First-principles data

DFT-r2SCAN predicts that WMoC$_2$ [Pmm2] has a magnetic moment per formula unit of 0.00 μB.
DFT-PBEsol predicts that FeCo$_4$Ga [C2/m] has a net magnetisation of 8.47 μB per formula unit.
DFT-r2SCAN predicts that SrAgGe [P-6m2] has a magnetic moment of 0.00 μB per formula unit.
HSE06+D3 predicts that HfPI [Pmmn] has a total spin moment of 0.00 μB/formula unit.
DFT-PBE predicts that KNaCr$_2$F$_8$ [Immm] (remark: another spin order may be lower) has a total spin moment per formula unit of 6.0 μB.
DFT-PBE gives Fe$_2$Co$_2$PtAu$_3$ [P4mm] (remark: another spin order may be lower) a net moment per formula unit of 9.84 μB.
r2SCAN+rVV10 predicts that LiSmSe2 [P-3m1] (remark: 4f moments left out) has a total magnetization per formula unit of 0.00 Bohr magnetons.
DFT (LDA) gives NaLa$_2$FeO$_6$ [R$\bar{3}$] (remark: other calculations of this phase find no net moment) a net magnetic moment of 3.0 μB/formula unit.
vdW-DF-cx predicts that NaSmS$_2$ [P$\bar{3}$m1] (remark: 4f moments left out) has a total spin moment per formula unit of 0.00 μB.
PBE0 gives YHO [P21/c] a total spin moment per formula unit of 0.00 μB.
DFT-r2SCAN predicts that AgCu$_4$F$_7$ [Imm2] has a magnetic moment per formula unit of 0.00 μB.
r2SCAN+U predicts that BaMn(BO3)2 [R-3] has a total magnetic moment per formula unit of 0.00 μB.
DFT-HSE06 gives manganese fluorosilicate [R$\bar{3}$] a net moment per formula unit of 0.00 μB.
r2SCAN+rVV10 gives Pb$_2$OF$_2$ [P4$_2$/mcm] a total magnetic moment of 0.00 μB per formula unit.
r2SCAN+U predicts that NaNiF$_6$ [R$\bar{3}$] has a magnetic moment per formula unit of 1.00 μB.
DFT-PBEsol predicts that CdNi$_3$O$_4$ [Pm$\bar{3}$m] (remark: doubtful; another spin order may be lower) has a magnetic moment of 1.58 μB/formula unit.
DFT-r2SCAN gives Sc$_4$Pd$_3$Si [Im$\bar{3}$m] a magnetic moment of 0.00 μB/formula unit.
r2SCAN+rVV10 gives AgCu16Hg8Si7Te24S8 [Cm] a total magnetic moment of 0.00 μB/formula unit.
DFT-r2SCAN gives Ba$_4$Sc$_2$Hf$_2$O$_{11}$ [C2] a magnetic moment per formula unit of 0.00 μB.
MS-PBEl predicts that La$_2$AlNiO$_6$ [C2/m] has a total spin moment of 1.0 μB/formula unit.
r2SCAN+rVV10 gives ZnGaSbTe [Pmn2$_1$] a magnetic moment per formula unit of 0.00 μB.
DFT-PBE gives CaNi$_8$Si$_3$ [C2/c] a net magnetic moment of 0.00 μB per formula unit.
DFT-r2SCAN predicts that Li$_5$V$_3$O$_8$ [R$\bar{3}$m] has a magnetic moment of 0.00 μB per formula unit.
DFT-r2SCAN predicts that Ca$_7$TiRu$_{16}$O$_{48}$ [P31m] (remark: the magnetic order is undecided) has a total spin moment per formula unit of 4.00 μB.
r2SCAN+rVV10 gives Au$_3$SbSe$_4$ [P2$_1$/m] a magnetic moment of 0.00 μB/formula unit.
DFT-PBE gives Lu2Pt2Sn [P4/mbm] a magnetic moment of 0.00 μB/formula unit.
DFT-PBEsol predicts that Ti$_2$Nb$_3$CrN$_6$ [P3m1] (remark: another spin order may be lower) has a net magnetic moment of 2.14 μB/formula unit.
r2SCAN+rVV10 predicts that Li$_2$VO$_2$N [C222$_1$] has a total magnetic moment per formula unit of 0.00 μB.
DFT-r2SCAN predicts that LuHf2TaO8 [P2] has a magnetic moment per formula unit of 0.00 μB.
DFT-r2SCAN predicts that Ta$_2$Fe$_3$Be [R$\bar{3}$m] has a magnetic moment of 0.00 μB/formula unit.
r2SCAN+U+rVV10 gives K2CaMnBr6 [R-3] a total magnetization per formula unit of 0.00 Bohr magnetons.
DFT-r2SCAN predicts that Zn$_2$Os$_2$O$_7$ [I4$_1$22] has a net moment of 0.00 μB/formula unit.